First-principles data

Task: estimate the r²SCAN result for ordered ScMg0.5Zn0.5Pt2 (No. 166).
Answer: quadrupole asymmetry parameter for zinc 0.00, magnitude of the Zn quadrupole coupling constant 0.715 MHz and highest nuclear quadrupole resonance frequency of zinc 0.215 MHz

Q: What does r²SCAN give for AuBPt3 (No. 166)?
A: The quadrupole asymmetry parameter for boron is 0.00.

Q: What does r²SCAN give for HfMg4Pt5 (No. 123)?
A: The quadrupole asymmetry parameter for hafnium is 0.00.

Task: estimate the r²SCAN result for WFe2Pt3 (P4/mmm).
Answer: quadrupole asymmetry parameter for tungsten 0.00, principal component of the electric field gradient at the iron site 4.88 ×10²¹ V/m² and quadrupole asymmetry parameter for iron 0.00

Task: estimate the r2SCAN+rVV10 result for Pd4SnSb12 (Im-3).
Answer: quadrupole asymmetry parameter for antimony 0.97, magnitude of the Sb quadrupole coupling constant 100 MHz and highest nuclear quadrupole resonance frequency of antimony 26.7 MHz

Q: What does r²SCAN give for Ir2MnRh (No. 123)?
A: The quadrupole asymmetry parameter for manganese is 0.94, the magnitude of the Mn quadrupole coupling constant is 9.52 MHz, the highest nuclear quadrupole resonance frequency of manganese is 2.54 MHz and the quadrupole asymmetry parameter for rhodium is 0.04.

Task: estimate the r2SCAN+U result for quadruple perovskite CaCu3Mn4O12 (No. 204).
Answer: quadrupole asymmetry parameter for manganese 0.00, magnitude of the Mn quadrupole coupling constant 9.60 MHz, highest nuclear quadrupole resonance frequency of manganese 2.88 MHz, principal component of the electric field gradient at the oxygen site -9.39 ×10²¹ V/m², quadrupole asymmetry parameter for oxygen 0.74 and magnitude of the O quadrupole coupling constant 5.81 MHz

Q: What does r²SCAN give for Pd4Sn12Y (No. 204)?
A: The quadrupole asymmetry parameter for tin is 0.93.

Task: estimate the r²SCAN result for Ce3PdPt2Sn3 (No. 189).
Answer: quadrupole asymmetry parameter for palladium 0.00, principal component of the electric field gradient at the tin site 10.0 ×10²¹ V/m² and quadrupole asymmetry parameter for tin 0.45

Task: estimate the r²SCAN result for BaGeSr2 (No. 63).
Answer: quadrupole asymmetry parameter for germanium 0.54

Task: estimate the r²SCAN result for F12K4NaZn3 (No. 229).
Answer: quadrupole asymmetry parameter for zinc 0.00, magnitude of the Zn quadrupole coupling constant 7.20 MHz and highest nuclear quadrupole resonance frequency of zinc 2.16 MHz

Q: What does r²SCAN give for CaCo4Sb12 (No. 204)?
A: The quadrupole asymmetry parameter for antimony is 0.46, the magnitude of the Sb quadrupole coupling constant is 196 MHz and the highest nuclear quadrupole resonance frequency of antimony is 56.7 MHz.

Q: What does r²SCAN give for Ni2PdPtTe6 (No. 146)?
A: The quadrupole asymmetry parameter for palladium is 0.00.

Task: estimate the r²SCAN result for Au4BaPt2 (No. 139).
Answer: quadrupole asymmetry parameter for barium 0.00

Q: What does r²SCAN give for CuPt6Rh (No. 123)?
A: The quadrupole asymmetry parameter for rhodium is 0.00, the principal component of the electric field gradient at the copper site is 1.09 ×10²¹ V/m², the quadrupole asymmetry parameter for copper is 0.00, the magnitude of the Cu quadrupole coupling constant is 5.82 MHz and the highest nuclear quadrupole resonance frequency of copper is 2.91 MHz.

Q: What does r²SCAN give for AlPt6Ta (No. 123)?
A: The quadrupole asymmetry parameter for tantalum is 0.00, the principal component of the electric field gradient at the aluminum site is 0.16 ×10²¹ V/m² and the quadrupole asymmetry parameter for aluminum is 0.00.

Q: What does r²SCAN give for BaGa4PdPt2 (No. 166)?
A: The quadrupole asymmetry parameter for barium is 0.00 and the quadrupole asymmetry parameter for palladium is 0.00.

Q: What does r²SCAN give for AlHfPt6 (No. 123)?
A: The quadrupole asymmetry parameter for hafnium is 0.00, the principal component of the electric field gradient at the aluminum site is -0.05 ×10²¹ V/m² and the quadrupole asymmetry parameter for aluminum is 0.00.